First-principles data

compound; symmetry; functional; remark; net spin moment [μB per atom]
MoWNi₂Se₄Cl₄; P6̄m2; r2SCAN+rVV10; the magnetic order is undecided; 0.33